Simulation summary

According to DFT-r2SCAN, hexagonal CaIr2 (P63/mmc, No. 194) has a Ca 3d partial density of states at the Fermi level per eV per Ca atom of 0.13 and an Ir 5d partial density of states at the Fermi level per eV per Ir atom of 0.88.

At the DFT-r2SCAN level, trigonal LaZrNi2P2 (P-3m1, No. 164) shows a nearest-neighbour bond length d(Ni–P) of 2.22 angstrom, a nearest-neighbour bond length d(Zr–Ni) of 2.80 angstrom and a nearest-neighbour bond length d(La–P) of 3.10 angstrom.

At the DFT-r2SCAN level, LaMg3Si8 (P-4m2) shows a crystallographic density Dx of 3.02 g cm⁻³, an energy above the lowest-energy combination of other phases of 275 meV atom⁻¹, an atomization energy per atom of 3.85 eV atom⁻¹ and a DOS at the Fermi level of 0.28 per eV per atom.

At the r2SCAN+rVV10 level, monoclinic Ru2IrO7 (P21/c, No. 14) shows a cell volume per atom of 11 Å^3/atom.

At the r2SCAN+U level, triclinic Cu6CoF12 (P-1, No. 2) (remark: metallic, and in good metals electrons carry most of the heat) shows a ratio of bulk to shear moduli (K/G) of 3.24, a longitudinal sound velocity of 4.70 km s⁻¹, a transverse wave speed cT of 2.20 km s⁻¹, a vm of 2.47 km s⁻¹, a Debye temperature θD of 325 K and an amorphous limit of the lattice thermal conductivity of 0.98 W/(m K).

According to DD-RSH-CAM, an Al substitutional on Hf (Al_Hf) in orthorhombic Hf3O3N2 (Cmcm, No. 63) (Wyckoff site 4c, atomic coordinates 0, 0.19, 0.25) (remark: further charges may be stable) has a (−/0) defect level above the top of the valence band of 1.10 eV and a (−/0) defect level below the bottom of the conduction band of 4.32 eV.

According to DFT-PBEsol, tetragonal Ca2Mn3As2O2 (I-4m2, No. 119) has a cell volume per atom of 15 Å^3/atom.

According to DFT-r2SCAN, hexagonal LaMgAl (P63/mmc, No. 194) has an interband imaginary permittivity ε″ at 0.5 eV of 27, an interband imaginary permittivity ε″ at 0.75 eV of 20, an interband imaginary permittivity ε″ at 1 eV of 17, an interband imaginary permittivity ε″ at 1.25 eV of 26, an interband imaginary permittivity ε″ at 1.5 eV of 41 and an interband imaginary permittivity ε″ at 2 eV of 30.

According to DFT-HSE06, monoclinic Be2CoCl6 (C2/c, No. 15) has a calculated E_gap of 4.6 eV.

According to DFT-r2SCAN, tetragonal La2Pd3AuGe4 (P-4m2, No. 115) has a bulk elastic modulus of 114 GPa.

According to DFT-r2SCAN, tetragonal TiPd6Al (P4/mmm, No. 123) has a spectral reflectance R(λ) at 450 nm of 62 %, a spectral reflectance R(λ) at 550 nm of 69 %, a spectral reflectance R(λ) at 633 nm of 64 % and a spectral reflectance R(λ) at 650 nm of 63 %.

According to TPSS, orthorhombic NbMoRhAl5 (Pmm2, No. 25) has a density of states within about 0.2 eV of the Fermi energy of 0.553 states/eV per atom.

At the r2SCAN+U+rVV10 shifted to the HSE06 gap level, MnNpBr6 (R-3) shows a n⊥c (λ = 589 nm) of 2.19 and an index of refraction along c at a wavelength of 589 nm of 2.23.

At the DFT-r2SCAN level, the cubic TaFeCoGa (111) surface (F-43m, No. 216) (Ga-terminated, with Co beneath) shows a work function of 4.8 eV.

According to DFT-r2SCAN, tetragonal La2Pd4GeP3 (P4mm, No. 99) has a n(La 5d) per atom summed over filled states of 2.1, a La 5d-band center vs. EF (occupied states) of -3.06 eV, a n(La 4f) per atom summed over filled states of 0.2, a La 4f-band center vs. EF (occupied states) of -2.22 eV, a n(Pd 4d) per atom summed over filled states of 9.2 and a Pd 4d-band center vs. EF (occupied states) of -3.49 eV.

According to r2SCAN shifted to the HSE06 gap, MnAl2Se2S2 (C2) has a n∞ of 2.22, an optical dielectric constant of 4.93, a refractive index at 589 nm of 2.31, a double refraction at long wavelengths of 0.027, a birefringence Δn at 589 nm of 0.033 and an Abbe coefficient of 19.